First-principles data

DFT-r2SCAN predicts that BaSr3Ag4As2Sb2 [Cm] has an avg. distance from Ba to its 12 NNs of 3.523 Å and an avg. distance from Sr to its 12 NNs of 3.457 Å.